Simulation summary

Ti7TaN8 (Fm-3m, No. 225), dilute Pt dopant; r2SCAN meta-GGA (remark: it replaces N); solution enthalpy at the solid solubility limit: 4.97 eV; solute relaxation volume: 15.1 Å³ per solute atom
L12-ordered Cu3Ag, dilute Ta dopant; r2SCAN meta-GGA (remark: it replaces Ag); solution enthalpy at the solid solubility limit: 0.71 eV; solute relaxation volume: 1.7 Å³ per solute atom